First-principles data

We ran r2SCAN+rVV10 on GeIBr (P-3m1) (4 + 4 superlattice) and found that its density is 4.793 g/cm³, its mean distance to the nearest neighbour is 2.895 Å, its lattice constant a is 4.121 Å, its lattice constant c is 26.33 Å, its mean distance from I to its 3 nearest neighbours is 2.984 Å and its mean distance from Br to its 3 nearest neighbours is 2.833 Å.

We ran r2SCAN on monoclinic LiErO<sub>2</sub> and found that its electrons per atom (filled shells, Er 5d) is 1.3, its band centre from the valence band top (filled shells, Er 5d) is -2.08 eV, its electrons per atom (filled shells, O 2p) is 5.0 and its band centre from the valence band top (filled shells, O 2p) is -1.45 eV.

We ran r2SCAN on Zr<sub>2</sub>Ga<sub>3</sub> (Fdd2, #43) and found that its electron phonon coupling lambda is 0.36, its three lowest branches share of lambda is 19 %, its superconducting temperature is 0.14 K, its superconducting temperature anisotropic is 0.16 K, its superconducting temperature by McMillan's formula is 0.15 K and its superconducting temperature by Allen and Dynes formula is 0.16 K.

We ran r2SCAN on Zr<sub>4</sub>RhAg (P4/mmm, #123) and found that its resistivity times mean free path along worst axis is 32.6 ×10⁻¹⁶ Ω m².

When cubic NaCl(100) with a rhombohedral NaBiO<sub>3</sub>(0001) overlayer is calculated with r2SCAN+rVV10 with HSE06 band edges, the valence offset (film less substrate) is -0.0766 eV and the conduction offset (film less substrate) is -4.13 eV.

When InGeMoO6 (P42nm) is calculated with r2SCAN+U, the gap slope with pressure is 2.7 meV/GPa, the calculated gap slope with log volume is -0.62 eV, the calculated least direct gap slope with log volume is -0.61 eV, the log moment slope with log volume is 0.52 and the hydrostatic bulk modulus is 230 GPa.

We ran r2SCAN on Ba2Mg6In3 (P-62m) and found that its states at the Fermi level per eV per atom of its element (Ba 5d) is 0.80, its states at the Fermi level per eV per atom of its element (In 5s) is 0.026 and its states at the Fermi level per eV per atom of its element (In 5p) is 1.13.

We ran PBEsol on La<sub>2</sub>MnCo<sub>3</sub>P<sub>4</sub> (P-4m2, #115) and found that its elastic constant C33 is 227.2 GPa, its elastic constant C44 is 114.0 GPa, its Poisson's ratio (Hill average) is 0.254, its longitudinal speed of sound in a polycrystal is 6.275 km/s, its transverse speed of sound in a polycrystal is 3.604 km/s and its elastic Debye temperature is 487.5 K.

We ran RS-DDH on Cs3K2AuSb2 (R-3m) (+2.4% biaxial strain in the (0001) plane) and found that its calculated smallest direct gap is 2.042 eV.

When the Hf self-interstitial in cubic hafnium vanadate (Pa-3, #205) is calculated with r2SCAN with HSE06 band edges (remark: further charges may be stable), the emission width at 300 K (hole capture at charge +3) is 0.65 eV.

We ran r2SCAN on Y<sub>3</sub>GaC<sub>3</sub> (Pmma, #51) and found that its unscreened plasma energy of free electrons is 3.35 eV, its least unscreened plasma energy over polarisations is 2.29 eV, its lowest plasmon is 12.12 eV, its sunlight absorbed by an opaque piece is 55 %, its daylight through a 10 nm film is 39 % and its width of hyperbolic range is 0.00 eV.

When NaAgZn<sub>2</sub>Br<sub>6</sub> (C2/c, #15) is calculated with r2SCAN+rVV10 shifted to the HSE06 gap, the onset of direct absorption at 1 per μm is 4.16 eV, the calculated onset above band gap is 0.67 eV, the onset of direct absorption at 10 per μm is 4.86 eV, the direct absorption at 589 nm is 0.00 per μm and the efficiency of an ideal solar cell 0.5 μm thick by direct absorption is 0.1 %.

We ran r2SCAN on Fe<sub>6</sub>CoNi (R-3m, #166) and found that its states at the Fermi level is 0.25 per eV per atom.

We ran r2SCAN+rVV10 on FeN2Se2 (C2/m) and found that its interband ε2 (0.5 eV) is 8.0, its interband ε2 (0.75 eV) is 8.3, its interband ε2 (1 eV) is 13, its interband ε2 (1.25 eV) is 8.5, its interband ε2 (1.5 eV) is 9.7 and its interband ε2 (2 eV) is 7.4.

When YHf2Ni9 (R-3m) is calculated with r2SCAN, the field gradient Vzz (Y) is 5.38 ×10²¹ V/m², the field gradient's asymmetry (Y) is 0.00, the field gradient Vzz (Hf) is 5.45 ×10²¹ V/m², the field gradient's asymmetry (Hf) is 0.00, the quadrupole coupling size (Hf) is 444 MHz and the highest NQR line (Hf) is 95.2 MHz.

When MnNiCl6 (P-31m) is calculated with HSE06, the largest spin moment on one atom is 3.264 μB.

When Li<sub>4</sub>Cu<sub>3</sub>AcF<sub>12</sub> (Im-3, #204) is calculated with HSE06, the sizes of the largest moments within atomic spheres (Cu) is 0.57 μB.

We ran r2SCAN+rVV10 on C<sub>10</sub>H<sub>8</sub>N<sub>6</sub>O<sub>4</sub>Tl<sub>2</sub> (P2<sub>1</sub>/c, #14) and found that its energy above hull is 363 meV/atom, its cohesive energy is 4.80 eV/atom, its density is 3.42 g/cm³ and its formation energy with spin-orbit coupling is -0.103 eV/atom.

We ran r2SCAN with HSE06 band edges on C at the P position in Cu<sub>4</sub>SnP<sub>10</sub> (R3m, #160) (Wyckoff position 3a (0, 0, 0.87)) and found that its transition level above valence band (0/-1) is 0.02 eV and its transition level below conduction band (0/-1) is 1.02 eV.

We ran HSE06 + SOC on holes in CaBeB2O5 (P21/c) (remark: The holes are so heavy that they may hop rather than move in bands, which the calculation assumes) and found that its Seebeck coefficient at 300 K (doping 1e+18 per cm³) is 730 μV/K, its Seebeck coefficient at 300 K (doping 1e+19 per cm³) is 532 μV/K, its Seebeck coefficient at 300 K (doping 1e+20 per cm³) is 334 μV/K and its Seebeck coefficient at 300 K (doping 1e+21 per cm³) is 141 μV/K.

When BaSr<sub>3</sub>S<sub>4</sub> (Cmmm, #65) (T/K = 300) is calculated with r2SCAN+rVV10, the lattice thermal conductivity (a) is 6.8 W/(m K), the lattice thermal conductivity (b) is 6.1 W/(m K) and the lattice thermal conductivity (c) is 7.7 W/(m K).

We ran r2SCAN shifted to the HSE06 gap on Cs<sub>2</sub>BaV<sub>2</sub>O<sub>7</sub> (R-3m, #166) and found that its refractive index at 589 nm (across c) is 1.78 and its refractive index at 589 nm (along c) is 1.72.

When amorphous zinc tin gallium oxide (Sn/(Zn+Sn+Ga) = 0.34, Ga/(Zn+Sn+Ga) = 0.29) is calculated with r2SCAN (remark: a learned potential made the glass), the static dielectric constant is 13.434.

We ran r2SCAN on Ti<sub>2</sub>TaAl<sub>3</sub> (Cmmm, #65) and found that its density is 6.127 g/cm³, its mean distance to the nearest neighbour is 2.805 Å, its lattice constant a is 3.984 Å, its lattice constant b is 11.91 Å, its lattice constant c is 4.087 Å and its mean distance from the Ta site to its 12 nearest neighbours is 2.838 Å.